* beta-molybdenum digermanide (I4/mmm): HSE06 + SOC undoped conductivity over relaxation time (300 K) 76 ×10¹⁸ per Ω m s, undoped conductivity over relaxation time (600 K) 78 ×10¹⁸ per Ω m s, undoped conductivity over relaxation time (900 K) 83 ×10¹⁸ per Ω m s